First-principles data

r2SCAN+U run on Ti2ThBaO6 (space group Pmc2_1) finished: total magnetic moment = 0.00 μB per formula unit
r²SCAN run on La2TiFeO6 (space group Amm2) (remark: another spin order may be lower) finished: total magnetic moment = 4.0 μB per formula unit
r²SCAN run on Be2B2PN5 (space group C2) finished: total magnetic moment = 0.00 μB per formula unit
r2SCAN+rVV10 run on UI3Br (space group Cmcm) finished: total magnetic moment = 0.00 μB per formula unit
HSE run on In7AlP8 (space group F-43m) finished: total magnetic moment = 0.00 μB per formula unit
HSE run on Ga4Co5Mn (space group P4/mmm) finished: total magnetic moment = 8.36 μB per formula unit
HSEsol run on AuNiPt4 (space group P4/mmm) (remark: doubtful) finished: total magnetic moment = 1.93 μB per formula unit
DFT-LDA run on Ba4MnCuSi6 (space group Fmm2) (remark: not the ground state) finished: total magnetic moment = 3.48 μB per formula unit
r²SCAN run on vanadium monoxide (space group P6_3/mmc) finished: total magnetic moment = 0.00 μB per formula unit
r²SCAN run on CoLi3N2 (space group Ibam) finished: total magnetic moment = 0.00 μB per formula unit
r²SCAN run on NaCdAlP2 (space group P2/m) finished: total magnetic moment = 0.00 μB per formula unit
r²SCAN run on GeIr2O6 (space group Cmmm) finished: total magnetic moment = 0.00 μB per formula unit
rev-vdW-DF2+U run on GdSH (space group P6_3/mmc) (remark: other calculations of this phase find no net moment) finished: total magnetic moment = 7.00 μB per formula unit
r²SCAN run on Zn2LiBO4 (space group I-42m) finished: total magnetic moment = 0.00 μB per formula unit
DFT-LDA run on Bi2CoO6 (space group P-31m) (remark: other calculations of this phase find no net moment) finished: total magnetic moment = 3.12 μB per formula unit
r2SCAN+rVV10 run on C30H22Co2N4O10 (space group P-1) finished: total magnetic moment = 3.00 μB per formula unit
HSE06+D3(BJ) run on HoSI (space group Pmmn) (remark: other calculations of this phase find no net moment) finished: total magnetic moment = 4.00 μB per formula unit
r²SCAN run on GaRh3Ho2 (space group P-3m1) (remark: 4f moments left out) finished: total magnetic moment = 0.00 μB per formula unit
r²SCAN run on Th3As (space group Pbcm) finished: total magnetic moment = 0.00 μB per formula unit
GGA-PBE run on Ce2TeS (space group P4/mmm) (remark: doubtful; another spin order may be lower) finished: total magnetic moment = 1.44 μB per formula unit
r²SCAN run on Bi2Mg2Sr (space group P-3m1) finished: total magnetic moment = 0.00 μB per formula unit
WC run on Sn3CoMn2 (space group Cmmm) finished: total magnetic moment = 4.87 μB per formula unit
r²SCAN run on Rh7Ir2Au (space group P4/mmm) finished: total magnetic moment = 0.00 μB per formula unit
r²SCAN run on Pd10Li13H13 (space group Pmmm) finished: total magnetic moment = 0.00 μB per formula unit